First-principles data

Pd3ScSr2Sb4 [P-4m2] / DFT (r2SCAN) / elastic modulus c11: 95.7 GPa / elastic modulus c12: 58.0 GPa / elastic modulus c13: 65.4 GPa / elastic modulus c33: 106 GPa / elastic modulus c44: 24.1 GPa / elastic modulus c66: 26.7 GPa